Simulation summary

trigonal LaGeBO5 (P31, no. 144), p-type conduction by HSE06 + spin-orbit coupling -> peak thermoelectric power factor per relaxation time at 300 K 17 ×10¹⁰ W/(m K² s), peak thermoelectric power factor per relaxation time at 600 K 21 ×10¹⁰ W/(m K² s), peak thermoelectric power factor per relaxation time at 900 K 22 ×10¹⁰ W/(m K² s)
hexagonal LaCeBr6 (P-6, no. 174) by r²SCAN+U -> valence band effective density of states N_v at 300 K 1.2e+21 cm⁻³, splitting between the top valence band and the next same-spin band 0.56 eV, energy distance to the opposite-spin VBM 0.56 eV
monoclinic Na3Sr2NbSe6 (C2/m, no. 12) by HSE06 -> calculated band gap 1.42 eV
triclinic C2H8Li2N10O3 (P-1, no. 2) by r²SCAN+rVV10 -> B/G 2.51, longitudinal elastic wave velocity (v_l) 5.22 km s⁻¹, transverse sound velocity 2.67 km s⁻¹, average acoustic velocity 2.99 km s⁻¹, Θ_D 428 K, κ_min 1.4 W/mK
monoclinic C4H10Co2Cs2O12P4 (P21/c, no. 14) by r²SCAN+rVV10 -> average Cs Bader charge 0.91 e, average Co Bader charge 1.41 e, average H Bader charge 0.18 e, average C Bader charge -0.68 e, average P Bader charge 3.66 e, average O Bader charge -1.53 e
hexagonal Zr4C2BiS (P-6m2, no. 187) by r2SCAN -> atomic volume 17.1 Å3/atom
orthorhombic La2Au2Ge3 (Cmcm, no. 63) by r2SCAN -> per-atom electron population of the occupied Ge(4s) states 1.4, occupied Ge 4s band center relative to the Fermi level -8.94 eV, per-atom electron population of the occupied Ge(4p) states 2.9, occupied Ge 4p band center relative to the Fermi level -3.26 eV
cubic MgPtAgIn (F-43m, no. 216) by PBEsol (remark: without LO-TO splitting) -> highest Γ-point phonon frequency 238 cm-1
trigonal RbLiNpBr6 (P-31c, no. 163) by r²SCAN+rVV10 shifted to the HSE06 gap -> ordinary refractive index at 589 nm 1.81, n_c(589 nm) 1.79
monoclinic Ti2RhIrAs2 (Pm, no. 6), S_As, 1b lattice site, (x, y, z) = (0.12, 0.5, 0.88), growth limit where this defect forms most easily by r²SCAN with HSE06 band edges (remark: further charges may be stable) -> defect formation energy of the +1 charge state for E_F at the valence band edge 0.84 eV, defect formation energy of the 0 charge state for E_F at the valence band edge 2.29 eV, defect formation energy of the -1 charge state for E_F at the valence band edge 4.66 eV
orthorhombic ZnPt2RhO6 (Cmmm, no. 65) by r2SCAN -> magnetic moment per atom 0.04 μB/atom
orthorhombic MgIrAs (Pnma, no. 62) by r2SCAN -> ε_1 at 633 nm 2.4, imaginary permittivity ε″ at 633 nm 13
hexagonal LiSrP (P63/mmc, no. 194) by a model fitted to full electron-phonon transport (PBEsol, on bands fitted to HSE06's) -> optimal orientation-averaged n-type S²σ from a model fitted to full e-ph matrix elements 10 μW/(cm K²)
monoclinic Sr2Mg2ZnHg3Si4 (Cm, no. 8) by PBEsol -> DOS within ~0.4 eV of E_F 0.210 states/eV per atom
tetragonal Ag4SnSb (P4/mmm, no. 123) by HSE06 (remark: without LO-TO splitting) -> highest Γ-point phonon frequency 145 cm-1
monoclinic Cr2FeIr8 (C2/m, no. 12) by r2SCAN -> atomic volume 13.8 Å3/atom
Mn2FeGa (Fm-3m) by r2SCAN -> shear modulus G 60.0 GPa, modulus of elasticity 152 GPa, lateral contraction ratio ν 0.27, ρ_calc 7.39 g/cm3, bulk modulus B 110 GPa, universal elastic anisotropy index 4.8
cubic LiHfPdGa (F-43m, no. 216) by LDA -> atomic volume 14.7 Å3/atom
monoclinic Mg2NiGe2 (C2/m, no. 12) by r2SCAN -> heat of formation -0.29 eV atom⁻¹
orthorhombic Hf2CuB2 (Cmmm, no. 65) by r2SCAN -> avg. Bader vol. (Hf) 12.9 Å3, avg. Bader vol. (Cu) 16.6 Å3, avg. Bader vol. (B) 10.4 Å3
monoclinic Pt2Ge2TeS (P21, no. 4), at 10 GPa by vdW-DF3-opt2 -> calculated band gap 0.37 eV
Ag8Cd (I4/mmm) by PBEsol (remark: without LO-TO splitting) -> highest Γ-point phonon frequency 153 cm-1
rhombohedral Lu2(CN2)3 (R-3c, no. 167) by r2SCAN -> energy above the hull (EAH) 0.0 meV per atom, atomization energy per atom 6.39 eV atom⁻¹, ρ_calc 4.67 g/cm3
trigonal CsLi2AcSb2 (P-3m1, no. 164) by r²SCAN+rVV10 -> heat of formation -0.97 eV atom⁻¹